## Cu2DySi2 [I4/mmm], +2% uniaxial strain along [001], other dimensions held
PBEsol+SOC results
remark: doubtful: the cells may be in different spin or electronic states, so their differences needn't come from the stated change
net moment: 0.92 μB/atom